Calculated properties

rhombohedral Ga$_{2}$SeS (space group R3m, no. 160) | LDA | cell volume V (hexagonal axes): 265.3 Å³ | number of formula units Z: 3
ZnSnO2 (space group P21/m) | rev-vdW-DF2 | cell volume V: 123.2 Å³ | number of formula units Z: 2
rhombohedral Sr$_{2}$CdP$_{2}$O$_{8}$ (space group R$\bar{3}$m, no. 166) | r2SCAN | cell volume V (hexagonal axes): 478.9 Å³ | number of formula units Z: 3 | volume per atom: 12.28 Å³
orthorhombic CZTSe (space group Fmm2, no. 42) | PBEsol | cell volume V (32 atoms): 727.4 Å³ | volume per atom: 22.73 Å³